1. (01-12)-oriented Pd3 Se2 surface (R32), slab: large: r2SCAN meta-GGA r2SCAN-calculated sulfur adsorption energy ΔE_S -0.02 eV